{"formula": "MgAg4In2", "sg": "P63/mmc, No. 194", "xc": "DFT (r2SCAN)", "energy above hull (E_hull) [meV per atom]": 60, "cohesive energy Ec [eV/atom]": 2.62, "DOS at EF [per eV per atom]": 0.18, "unrenormalized Sommerfeld coefficient γ0 [mJ/(mol K²)]": 3.01, "mass density [g/cm3]": 8.31}
{"formula": "Mg2HgGe", "sg": "Fm-3m, No. 225", "xc": "DFT-PBEsol", "lowest zone-center optical phonon frequency (negative if imaginary) [cm⁻¹]": 73.73, "direction-averaged CLTE at 300 K [10⁻⁶/K]": 21.42, "Grüneisen parameter at 300 K": 1.867, "Cp(300 K) [J/(mol K)]": 99.52, "S at 298.15 K [J/(mol K)]": 170.72}
{"formula": "cobalt monoboride (CoB)", "sg": "P63/mmc, No. 194", "xc": "PBEsol+DMFT", "Sommerfeld coefficient γ [mJ/(mol K²)]": 1.160, "experiment": "CoB (Pnma): Sommerfeld coefficient 0.66 mJ/(mol K²)"}
{"formula": "SiO2-Y2O3-ZrO2 glass (molar ratio 65.9:15.6:18.5)", "xc": "r2SCAN+rVV10", "remark": "a learned potential made the glass", "lattice vibrational entropy at 300 K [k_B per atom]": 2.02, "zero-point energy [meV per atom]": 87.4}
{"formula": "InNbO4", "sg": "P2/c", "xc": "PET-OMAD-S (machine-learned potential)", "lowest zone-center optical phonon frequency (negative if imaginary) [cm⁻¹]": 113.5, "direction-averaged CLTE at 300 K [10⁻⁶/K]": 3.870, "Grüneisen parameter at 300 K": 0.736, "Cp(300 K) [J/(mol K)]": 115.68, "S at 298.15 K [J/(mol K)]": 115.92}
{"formula": "Ta2Ni", "sg": "Fmmm, No. 69", "xc": "DFT (r2SCAN)", "energy above hull (E_hull) [meV per atom]": 160, "cohesive energy Ec [eV/atom]": 6.95, "DOS at EF [per eV per atom]": 0.82, "unrenormalized Sommerfeld coefficient γ0 [mJ/(mol K²)]": 5.82, "mass density [g/cm3]": 15.12, "formation energy per atom including spin-orbit coupling [eV/atom]": -0.095}
{"formula": "GaAl4", "sg": "I4/mmm, No. 139", "xc": "DFT (r2SCAN)", "energy above hull (E_hull) [meV per atom]": 37, "cohesive energy Ec [eV/atom]": 3.40, "DOS at EF [per eV per atom]": 0.38, "unrenormalized Sommerfeld coefficient γ0 [mJ/(mol K²)]": 4.50, "mass density [g/cm3]": 3.65}
{"formula": "Mo2VSe2Te4", "sg": "P3m1", "case": "+2% biaxial strain in the (0001) plane, other dimensions held", "xc": "PBEsol+DMFT", "Sommerfeld coefficient γ [mJ/(mol K²)]": 25.650}
{"formula": "Ti3Ni4Zn", "sg": "R-3m, No. 166", "xc": "DFT (r2SCAN)", "energy above hull (E_hull) [meV per atom]": 30, "cohesive energy Ec [eV/atom]": 4.65, "DOS at EF [per eV per atom]": 0.81, "unrenormalized Sommerfeld coefficient γ0 [mJ/(mol K²)]": 15.36, "mass density [g/cm3]": 7.13}
{"formula": "Ba3NiRuIrO9", "sg": "P-3m1, No. 164", "xc": "r2SCAN+U", "energy above hull (E_hull) [meV per atom]": 9, "DOS at EF [per eV per atom]": 0.33, "unrenormalized Sommerfeld coefficient γ0 [mJ/(mol K²)]": 11.6, "mass density [g/cm3]": 7.39, "formation energy per atom including spin-orbit coupling [eV/atom]": -2.073}
{"formula": "famatinite (Cu3SbS4)", "xc": "DFT (r2SCAN)", "energy above hull (E_hull) [meV per atom]": 15, "cohesive energy Ec [eV/atom]": 3.57, "DOS at EF [per eV per atom]": 0.12, "unrenormalized Sommerfeld coefficient γ0 [mJ/(mol K²)]": 2.32, "mass density [g/cm3]": 4.72, "formation energy per atom including spin-orbit coupling [eV/atom]": -0.308, "experiment": "density 4.635 g/cm³ (famatinite, 300 K), formation enthalpy -200 kJ/mol (298 K, EMF)"}
{"formula": "Ti2Ta5", "sg": "R-3m, No. 166", "xc": "PBEsol+DMFT", "Sommerfeld coefficient γ [mJ/(mol K²)]": 31.073}